* indium fluoride in R3̄c, F vacancy (V_F): DD-RSH-CAM (-/+) defect level above the top of the valence band 8.26 eV, (-/+) defect level below the bottom of the conduction band 2.14 eV
* Cu2MgSiSeS3 in Cm, Se vacancy, in the growth that favours it most: r2SCAN with HSE06 band edges formation energy with the Fermi level at midgap 2.50 eV
* junction between CdSe and Zn₀.₈₇₅Cd₀.₁₂₅S₀.₁₂₅Te₀.₈₇₅ on a (001) GaSb substrate: HSE06 + SOC conduction band step from CdSe to Zn₀.₈₇₅Cd₀.₁₂₅S₀.₁₂₅Te₀.₈₇₅ 1.091 eV, valence band step from Zn₀.₈₇₅Cd₀.₁₂₅S₀.₁₂₅Te₀.₈₇₅ to CdSe -0.741 eV, calculated band gap Eg of CdSe 1.388 eV, calculated band gap Eg of Zn₀.₈₇₅Cd₀.₁₂₅S₀.₁₂₅Te₀.₈₇₅ 1.738 eV
* Mo(110) deposited on AgAlTe₂(101), lattice match 2: r2SCAN+rVV10 (remark: this method failed a lab check: work of separation) work per unit area to separate the interface into two free surfaces 2.08 J m⁻²